Crystal  Space group  System  Functional  Remark  Result  experimental value
Ra2IBrF2  P4mm  -  hybrid DFT (HSE06)  -  calculated band gap 5.63 eV  -
Mg2FeGa3  P63/mmc  -  DFT (r2SCAN)  -  unit-cell edge length a 5.249 angstrom; lattice constant c 8.222 angstrom  -
K7SrY2B15O30  R32, rhombohedral  -  hybrid DFT (HSE06)  -  calculated direct gap E_g^dir 6.26 eV; calculated energy gap including spin-orbit interaction 6.22 eV  -
rhombohedral LaAlO3(10-14)/cubic SiGe(110)  -  -  r2SCAN+rVV10  -  interfacial work of separation 2.06 J/m²; shortest nearest-neighbor distance across the interface 1.74 angstrom; interface dipole barrier -2.60 eV  -
orthorhombic vanadia  Pmmn, orthorhombic  interstitial H atom (H_{i})  hybrid DFT (HSE06)  -  charge-state transition level (0/+1) referenced to the VBM 2.39 eV; charge-state transition level (0/+1) under the CBM 0.98 eV  -
cubic indium sesquioxide  -  O-site S (S_{O})  PBE0  the host may rearrange around S_O(+4); S_O(+4) may not be converged  charge-state transition level (+2/+4) referenced to the VBM 1.19 eV  -
strontium titanium oxide  Imma, orthorhombic  hole transport  HSE06 + SOC  -  Seebeck coefficient at 900 K and a carrier concentration of 1e+18 cm⁻³ 847 μV K⁻¹; Seebeck coefficient at 900 K and a carrier concentration of 1e+19 cm⁻³ 649 μV K⁻¹; Seebeck coefficient at 900 K and a carrier concentration of 1e+20 cm⁻³ 450 μV K⁻¹; Seebeck coefficient at 900 K and a carrier concentration of 1e+21 cm⁻³ 253 μV K⁻¹  -
amorphous In0.54Ga0.19Al0.14Sn0.13O1.57  -  -  DFT (r2SCAN)  a learned potential made the glass  static dielectric constant 13.759  -
Al3BN4  Cm, monoclinic  -  DFT (r2SCAN)  -  ΔE_f -1.31 eV/atom  -
BaY4Si5O17  P21/m, monoclinic  Y-site Mg (Mg_{Y}), site 4f at 0.35 0.66 0.02, in the growth that favours it most  r2SCAN with HSE06 band edges  -  defect formation energy at the valence band maximum (q = +1) 2.12 eV; defect formation energy at the valence band maximum (q = 0) 2.04 eV; defect formation energy at the valence band maximum (q = -1) 3.35 eV  -
Ba4B2ON4  Cmce, orthorhombic  B-site vacancy (V_{B})  hybrid DFT (HSE06)  -  charge-state transition level (-1/0) referenced to the VBM 3.01 eV; charge-state transition level (-1/0) under the CBM 1.00 eV; charge-state transition level (-3/-1) referenced to the VBM 3.13 eV; charge-state transition level (-3/-1) under the CBM 0.87 eV  -
ML phosphorene on an Y(0001) electrode  -  -  r2SCAN+rVV10 with HSE06 band edges  the sheet didn't stay whole; this method failed a lab check: a barrier's change between two contacts, against spectra  electron injection barrier 0.744 eV; hole injection barrier 0.773 eV  -
CaCo4Zn8  I4/mmm  -  r2SCAN + SOC  -  orbital magnetic moment of cobalt with spins along c 0.060 Bohr magnetons; orbital magnetic moment of cobalt with spins along the a axis 0.069 Bohr magnetons  -
rhombohedral Bi(01-12)/cubic Rb3AuO(110)  -  -  r2SCAN+rVV10  this method failed a lab check: work of separation  interfacial work of separation 0.35 J/m²  -
Fe7GaAl4  P-3m1, trigonal  -  DFT (r2SCAN)  -  E_hull 46 meV/atom; crystal binding energy relative to isolated atoms 4.33 eV/atom; density 6.27 g/cm^3  -
HfCuSiP  P4/nmm  -  DFT (r2SCAN)  -  NN Cu–P separation 2.41 angstrom; shortest Si–Si distance 2.51 angstrom; NN Hf–P separation 2.68 angstrom  -
HfNiIr  Cmcm, orthorhombic  -  DFT (r2SCAN)  -  average net Bader charge per Hf atom 1.71 e; average net Bader charge per Ni atom -0.37 e; average net Bader charge per Ir atom -1.35 e  -
rock-salt MgO(100)/orthorhombic Ba3P4(010), coincidence cell 2  -  -  r2SCAN+rVV10  -  interfacial work of separation 0.439 J/m²; shortest nearest-neighbor distance across the interface 2.77 angstrom; interface dipole barrier -0.0637 eV  -
Fe(PO4)F  C2/c  at 300 K  r2SCAN+U  -  single-grain lattice thermal conductivity κ_l (a axis, 100 nm grain) 4.2 W/m·K; lattice thermal conductivity κ_L of an individual 100 nm crystallite along the b axis 1.7 W/m·K; intragranular κ_lat along the c axis (grain size 100 nm) 3.8 W/m·K  -
LaYIrGe2  C2/m, monoclinic  -  DFT (r2SCAN)  metallic, and in good metals electrons carry most of the heat  ratio of bulk to shear moduli (K/G) 2.12; longitudinal acoustic velocity 4.22 km/s; speed of sound (transverse waves) 2.27 km/s; average elastic wave velocity v_m 2.54 km/s; Θ_D 265 K; minimum lattice thermal conductivity κ_min 0.60 W/m·K  -
Tl2SrO2  R-3m  -  r2SCAN+rVV10  -  effective mass of electrons 0.28 m_e  -
Ni2RhBi4  C2/m, monoclinic  -  DFT (r2SCAN)  -  volume-normalized absorption cross section of a small nanosphere in water (400–700 nm) 14 μm²/μm³; volume-normalized absorption cross section of a small nanosphere in water (700–1350 nm) 4.1 μm²/μm³  -
Sr3Fe3NbSi2O14  P321  -  r2SCAN+U  -  average net Bader charge per Sr atom 1.68 e; average net Bader charge per Fe atom 1.89 e; average net Bader charge per Nb atom 2.88 e; average net Bader charge per Si atom 3.30 e; average net Bader charge per O atom -1.44 e  -
TiNb5Rh6  Immm, orthorhombic  -  DFT (r2SCAN)  -  plasma energy 3.07 eV; rms band velocity at the Fermi level 2.97 ×10⁵ m/s; resistivity–mean free path product (ρλ) 17.7 ×10⁻¹⁶ Ω m²; lowest plasma frequency ω_p 2.45 eV; largest principal plasma frequency 3.86 eV; ρλ product along the best axis 11.1 ×10⁻¹⁶ Ω m²  -
zinc-blende ZnS  F-43m, cubic  Ag–vacancy complex (Ag_{Zn}–V_{Zn})  DFT (r2SCAN)  Ag_Zn–v_Zn(+1) can rearrange into a lower defect; the host may rearrange around Ag_Zn–v_Zn(+1); the host may rearrange around Ag_Zn–v_Zn(0); Ag_Zn–v_Zn can rearrange into a lower defect  charge-state transition level (0/+1) referenced to the VBM -0.04 eV  -
AgZn2InS4  Pmn21, orthorhombic  temperature: 900, bands: hse06, carriers: holes, doping: 19  phonons at Γ and the response to a field (r2SCAN)  -  static dielectric constant used in AMSET 8.9; effective polar phonon energy 38 meV  -
Bi2MnScO6  P21/c  -  DFT (r2SCAN)  -  calculated band gap 0.70 eV  -
Y3Au3Ag3Al2Ga  Imm2  -  PET-OMat-S (machine-learned potential)  -  highest zone-center phonon frequency of the computed cell 203.8 cm^-1; alloy formation enthalpy from the F-43m parent compounds YAuAgAl and YAuAgGa -5.922 meV/atom  -
MnFe5Rh6  Cmmm, orthorhombic  -  DFT (r2SCAN)  -  atomic volume 13.6 Å³/atom  -
WAg7  I4/mmm, tetragonal  -  DFT-PBEsol  -  density 11.83 g/cm^3; average nearest-neighbor distance 2.805 angstrom; unit-cell edge length a 4.182 angstrom; lattice constant c 15.08 angstrom; average nearest-neighbor distance at the 12-coordinate Ag site 2.864 angstrom  -
CeDyS3  P21/m, monoclinic  -  DFT (r2SCAN)  -  density 5.65 g/cm^3; net magnetisation (Dy-4f moments not included) 1 μB per formula unit  CeDyS3 (Gd2S3 type, Pnma): density = 5.98 g/cm³ (X-ray density, X-ray diffraction)
Y3GaO6  Cmc21  +0.8% uniaxial strain along [100]  DFT-PBEsol  -  E_strain 0.505 meV/atom; longitudinal stress in uniaxial tension (+) or compression (−) 1.760 GPa  -